Computed values

Calculations on Sm2Mn2Fe15 (space group R-3m) with DFT-r2SCAN yield a conventional cell volume (hexagonal axes, 57 atoms) of 809.4 Å³.
Calculations on trigonal Sn6GeSi5 (space group P3m1, trigonal) with DFT-r2SCAN yield a unit cell volume of 328.5 Å³ and a number of atoms in the cell of 12.
With DFT-r2SCAN, we obtain for orthorhombic Ru2PbSrO6 (space group Pmn21, orthorhombic) a unit cell volume (Z = 2) of 245.1 Å³.
With DFT-r2SCAN, we obtain for orthorhombic Pb2SbF7 (space group Cmc21, orthorhombic) a volume of the conventional unit cell of 644.4 Å³ and a number of atoms in the cell of 40.
With DFT-r2SCAN, we obtain for hexagonal Rh3ThB2 (space group P6/mmm, hexagonal) a unit cell volume (Z = 1) of 81.78 Å³.
Calculations on W3Co5B2 (space group Cmmm) with DFT-r2SCAN yield a unit cell volume of 215.6 Å³, a number of formula units Z of 2 and a volume per atom of 10.78 Å³.
Calculations on monoclinic AlLa2Ge2 (space group C2/c, monoclinic) with r2SCAN+rVV10 yield a cell volume of 485.6 Å³ and a number of formula units Z of 4.
With DFT-r2SCAN, we obtain for monoclinic CdHgS2 (space group Cm, monoclinic) a volume of the conventional unit cell of 411.3 Å³ and a number of formula units Z of 4.
Calculations on hexagonal CrTa3B8 (space group P6/mmm, hexagonal) with DFT-r2SCAN yield a cell volume V (12 atoms) of 106.1 Å³.
Calculations on cubic GaRh12Co3 (space group Im-3m, cubic) with DFT-r2SCAN yield a cell volume of 427.5 Å³, a number of formula units Z of 2 and a volume per atom of 13.36 Å³.
Calculations on SnPbSi4C3Ge3 (space group Cm) with DFT-PBEsol yield a unit cell volume (Z = 2) of 403.6 Å³.
With DFT-r2SCAN, we obtain for monoclinic In5ScO4 (space group P2/m, monoclinic) a volume of the conventional unit cell (Z = 1) of 176.2 Å³.